First-principles data

1. NpBa2NaO6 (C2/m, no. 12): r2SCAN+SOC valence-band spin splitting 0.00 meV, valence-band spin-splitting constant 0.00 eV Å, conduction-electron spin splitting 0.00 meV, spin-splitting coefficient α for conduction electrons 0.00 eV Å
2. Er2LaK3Se6 (C2/m, no. 12): r2SCAN+rVV10 electron effective mass mn* (density of states) 1.4 m_e, 300 K effective density of conduction-band states NC 4.1e+19 per cm³, energy separation to the next conduction band 0.26 eV, valence-band hole effective mass 0.81 m_e, m*_DOS,h 1.5 m_e, effective valence band density of states (300 K) 4.4e+19 per cm³
3. La2Co2SnGeC (Cm): r2SCAN CIE L* 73, a* 2, CIE b* 2, CIELAB chroma C* 3
4. PtCoBr6 (C2/m, no. 12), magnetic moments reversed on every other (010) plane: rVV10 average volume per atom 28.1 A^3/atom
5. HgY (Pm-3m, no. 221): r2SCAN first-neighbor distance r(Y–Hg) 3.21 angstrom
6. KNa2BiBr6 (R3), +1.6% biaxial strain in the (0001) plane: HSE06+BSE binding energy Eb of the lowest-energy direct exciton 1.258 eV, lowest dipole-allowed exciton energy 3.352 eV, index of refraction n at a wavelength of 589 nm accounting for electron-hole attraction 2.132
7. NdIrSi3 (I4mm): r2SCAN+SOC (remark: The undoped crystal's own electrons and holes change the coefficient by 10 μV/K or more up to 10²¹ per cm³ at 300 K, up to 10²¹ at 600 K and up to 10²¹ at 900 K, and the second set's often at heavier doping and lower temperature too. Those values hang on the overlap, and on giving electrons and holes the same relaxation time. In the DFT code and without spin-orbit coupling, HSE06 gives these bands no gap) Seebeck coefficient Sa of the undoped material at 300 K 1 uV/K, Seebeck coefficient Sa of the undoped material at 600 K 2 uV/K, Seebeck coefficient Sa of the undoped material at 900 K 2 uV/K, intrinsic Seebeck coefficient along the c axis at 300 K 3 uV/K, intrinsic Seebeck coefficient along the c axis at 600 K 7 uV/K, intrinsic Seebeck coefficient along the c axis at 900 K 13 uV/K
8. InTaS2 (P-6m2): r2SCAN second-order elastic constant C11 156 GPa, second-order elastic constant C12 46.0 GPa, second-order elastic constant C13 3.4 GPa, second-order elastic constant C33 116 GPa, second-order elastic constant C44 12.4 GPa